Computed values

[r2SCAN] Li4RhOsO6 (space group C2, monoclinic): mean Bader charge on lithium atoms = 0.91 e, mean Bader charge on rhodium atoms = 1.31 e, mean Bader charge on osmium atoms = 2.25 e, mean Bader charge on oxygen atoms = -1.20 e
[r²SCAN+rVV10] CeYSe2 (space group R-3m, rhombohedral): mean Bader charge on cerium atoms = 1.43 e, mean Bader charge on yttrium atoms = 1.74 e, mean Bader charge on selenium atoms = -1.59 e
[r2SCAN] Ti2VMo5 (space group I4/mmm): mean Bader charge on titanium atoms = 1.12 e, mean Bader charge on vanadium atoms = 0.62 e, mean Bader charge on molybdenum atoms = -0.57 e
[r2SCAN] Y6AgIn (space group I4/mmm, tetragonal): mean Bader charge on silver atoms = -1.57 e, mean Bader charge on indium atoms = -1.94 e
[r2SCAN] NbNiIrAl (space group I-4m2, tetragonal): mean Bader charge on niobium atoms = 1.29 e, mean Bader charge on nickel atoms = -0.49 e, mean Bader charge on iridium atoms = -2.58 e, mean Bader charge on aluminum atoms = 1.78 e
[r2SCAN] Tl2Pb2O3 (space group C2/c, monoclinic): mean Bader charge on thallium atoms = 0.60 e, mean Bader charge on lead atoms = 1.22 e, mean Bader charge on oxygen atoms = -1.21 e
[r2SCAN] SrLa3Rh4O12 (space group Pm, monoclinic): mean Bader charge on strontium atoms = 1.62 e, mean Bader charge on lanthanum atoms = 2.16 e, mean Bader charge on rhodium atoms = 1.39 e, mean Bader charge on oxygen atoms = -1.14 e
[r2SCAN] YInWO6 (space group P4_2nm, tetragonal): mean Bader charge on yttrium atoms = 2.29 e, mean Bader charge on indium atoms = 2.03 e, mean Bader charge on tungsten atoms = 3.19 e, mean Bader charge on oxygen atoms = -1.25 e